Computed values

At the BEEF-vdW level, tau-AlMn in P4/mmm (remark: other calculations of this phase find no net moment) shows a net magnetic moment of 2.35 μB/formula unit.
At the r2SCAN level, GdMn3V4O12 in Im-3 (remark: the magnetic order is undecided) shows a net magnetic moment of 13.0 μB/formula unit.
According to r2SCAN+U, Li4Fe2Cr3V3O16 in Cm has a net magnetic moment of 1.00 μB/formula unit.
According to r2SCAN, RbC8 in P6/mmm has a net magnetic moment of 0.00 μB/formula unit.
According to r2SCAN, GaZn₂Cu in Fm3̄m has a net magnetic moment of 0.00 μB/formula unit.
According to PBEsol, Cu₂Co₅Ta in I4/mmm (remark: doubtful: it relaxed to a cell whose proportions differ from the given one's by over 8%; another spin order may be lower) has a net magnetic moment of 4.63 μB/formula unit.
At the r2SCAN+rVV10 level, SnNi₂Hf₂Ge in P4̄m2 shows a net magnetic moment of 0.00 μB/formula unit.
According to LDA, Ga₅FeU in I4/mmm (remark: doubtful: the cells may differ in a second way, such as a distortion that only some of them made, so their differences needn't come from the stated change) has a net magnetic moment of 0.06 μB/formula unit.
At the r2SCAN level, PbCaSr₂O in P4/mmm shows a net magnetic moment of 0.00 μB/formula unit.
At the HSE06 level, NiCu₄Si₂S₇ in C2 (remark: other calculations of this phase find no net moment) shows a net magnetic moment of 2.00 μB/formula unit.
According to r2SCAN, ScMgPd2 in Fm-3m has a net magnetic moment of 0.00 μB/formula unit.
According to r2SCAN, Nb2Co2AlSb in P-4m2 has a net magnetic moment of 0.00 μB/formula unit.
At the LDA (VWN) level, Bi2RuFeO6 in R3 (remark: another spin order may be lower) shows a net magnetic moment of 3.93 μB/formula unit.
At the WC level, Sc2V2GeSi in P4mm (remark: another spin order may be lower) shows a net magnetic moment of 0.83 μB/formula unit.
According to r2SCAN+rVV10, AuAg₂Cl₄ in P1̄ (remark: the magnetic order is undecided) has a net magnetic moment of 0.00 μB/formula unit.
According to r2SCAN+rVV10, NpNa₃Cl₆ in R3̄ has a net magnetic moment of 4.0 μB/formula unit.
According to r2SCAN, garnet-type Tm₂Sr₃Ge₃O₁₂ (remark: 4f moments left out) has a net magnetic moment of 0.00 μB/formula unit.
According to r2SCAN, Ti10NbW3N14 in P1 has a net magnetic moment of 0.00 μB/formula unit.
According to WC+SOC, CoRh in Pm3̄m has a net magnetic moment of 3.06 μB/formula unit.
At the PBE level, BeB2O4 in Pc shows a net magnetic moment of 0.00 μB/formula unit.
At the r2SCAN-L level, Ru4GaAl4Ge in Pmma shows a net magnetic moment of 0.00 μB/formula unit.
At the r2SCAN level, AlMg₂CuS₄ in Pmn2₁ shows a net magnetic moment of 0.00 μB/formula unit.
At the r2SCAN level, Ni3AlO6 in R3 (remark: the magnetic order is undecided) shows a net magnetic moment of 3.0 μB/formula unit.
At the r2SCAN+rVV10 level, Na₃K₂IO₆ in C2/m shows a net magnetic moment of 0.00 μB/formula unit.
At the r2SCAN level, Zn₇CaO₈ in P3m1 shows a net magnetic moment of 0.00 μB/formula unit.
At the PBE level, V₂CaPbO₆ in P4/mmm (remark: doubtful; another spin order may be lower) shows a net magnetic moment of 0.75 μB/formula unit.
According to BEEF-vdW, Co₇GeSi₆ in P4/mmm (remark: another spin order may be lower) has a net magnetic moment of 3.78 μB/formula unit.
At the r2SCAN level, V2Mn4GeSi in P4/mmm shows a net magnetic moment of 9.74 μB/formula unit.
At the PBEsol level, Ag₂NiFe in P4mm (remark: another spin order may be lower) shows a net magnetic moment of 3.36 μB/formula unit.
At the revTPSS level, cubic Laves phase Os₂La shows a net magnetic moment of 0.00 μB/formula unit.
At the AM05 level, SrCaFeGeO6 in F-43m (remark: another spin order may be lower) shows a net magnetic moment of 3.79 μB/formula unit.
According to r2SCAN, Pd₆SiAs in Pmc2₁ has a net magnetic moment of 0.00 μB/formula unit.